Calculated properties

formula & symmetry & method & result \\
\hline
VPt12In3 & P4/mmm & r²SCAN & number of electrons in occupied 3d states per V atom 3.7; band center ε_3d − EF of occupied V states -2.30 eV; number of electrons in occupied 5d states per Pt atom 9.0; band center ε_5d − EF of occupied Pt states -3.33 eV; number of electrons in occupied 5s states per In atom 1.2; band center ε_5s − EF of occupied In states -6.37 eV \\
LaCu2InGe & P4/nmm & r²SCAN & number of electrons in occupied 5d states per La atom 2.2; band center ε_5d − EF of occupied La states -2.27 eV; number of electrons in occupied 4f states per La atom 0.2; band center ε_4f − EF of occupied La states -1.75 eV; number of electrons in occupied 3d states per Cu atom 9.7; band center ε_3d − EF of occupied Cu states -3.18 eV \\